| formula | space group | method | remark | result |
|---|---|---|---|---|
| Ga2CO | I-42d | PBEsol | - | cell volume V 194.2 Å³; number of formula units Z 4; volume per atom 12.14 Å³ |
| Ba2ZnHg3Al2Ge2 | C2 | PBEsol | - | cell volume V 472.0 Å³; number of formula units Z 2 |
| BePb4SSe4 | R3m | MACE-MPA-0 (machine-learned potential) | - | unit cell volume (hexagonal axes, 30 atoms) 984.8 Å³; volume per atom 32.83 Å³ |
| lutetium orthoarsenate (LuAsO4) | I41/amd | PET-OMat-S (machine-learned potential) | - | cell volume V 308.2 Å³; number of formula units Z 4; volume per atom 12.84 Å³ |
| barium cobalt nitride BaCoN | P4/mmm | r2SCAN+rVV10 | - | volume of the unit cell 58.62 Å³; number of formula units Z 1 |
| KNaH4N2 | Pm | PBE | - | volume of the conventional unit cell 103.9 Å³; number of formula units Z 1; volume per atom 12.99 Å³ |
| FrCsKNbO4 | I-4 | PET-MAD-S 1.6 (machine-learned potential) | - | volume of the unit cell 384.7 Å³; number of formula units Z 2; volume per atom 24.05 Å³ |
| chromium gallium phosphide Cr3GaP | Pm-3m | LDA | - | cell volume (Z = 1) 73.58 Å³; volume per atom 14.72 Å³ |
| thallium ruthenium oxide Tl8Ru8O27 | P-4m2 | r2SCAN | - | unit cell volume (Z = 1) 536.6 Å³ |
| Zr2MoAl | Fm-3m | r2SCAN | - | unit cell volume 306.2 Å³; number of atoms in the cell 16 |
| reidite (zirconium(IV) silicate) | I41/a | r2SCAN | - | unit cell volume (Z = 4) 236.6 Å³ |
| GdRu2GeSi | I4mm | r2SCAN | - | volume of the conventional unit cell 172.6 Å³; number of atoms in the cell 10 |
| ordered Sn0.25Si0.75O2 | P2 | rigid-ion Morse (force field) | doubtful: it relaxed to a cell whose proportions differ from the given one's by over 8% | volume of the unit cell (12 atoms) 114.6 Å³ |
| NaNbOH3 | P-1 | WC | - | unit cell volume 133.8 Å³; number of atoms in the cell 12 |
| K2CaCl4 | C2/m | MACE-MPA-0 (machine-learned potential) | - | unit-cell volume 418.5 Å³; number of atoms in the cell 14 |
| scandium indium sulfide ScIn3S6 | R3 | PBEsol | - | unit cell volume (hexagonal axes) 649.2 Å³; number of formula units Z 3 |